Sb$_{2}$TeSe$_{2}$ (Pnma) (carriers: electrons) was studied in hybrid DFT (HSE06), where its minimum eigenvalue of the electron effective mass tensor at the HSE06 level equals 0.17 m_0, its largest principal electron effective mass (HSE06) equals 1.48 m_0, its assured electron density-of-states effective mass (HSE06) equals 0.68 m_0, its N$_{v}$*K* (electrons, HSE06) equals 3.2, its assured Fermi surface complexity factor for electrons from HSE06 equals 3.1 and its minimum same-k energy spacing from the lowest conduction band to the next near the conduction band minimum in HSE06 equals 0.00 eV.